First-principles data

G0W0@r2SCAN run on Cs4P2O7 (C2/m) finished: calculated smallest vertical QP gap minus fundamental QP gap (G₀W₀ without e–h interaction) = 0.00 eV
G0W0@r2SCAN run on rubidium titanium oxide (Rb₂Ti₂O₅) (R32) finished: calculated smallest vertical QP gap minus fundamental QP gap (G₀W₀ without e–h interaction) = 0.04 eV
G0W0@r2SCAN run on MgAl2H8 (P-3m1) finished: calculated smallest vertical QP gap minus fundamental QP gap (G₀W₀ without e–h interaction) = 0.33 eV
G0W0@r2SCAN run on cesium titanium oxide (Cs₂Ti₂O₅) (R32) finished: calculated smallest vertical QP gap minus fundamental QP gap (G₀W₀ without e–h interaction) = 0.06 eV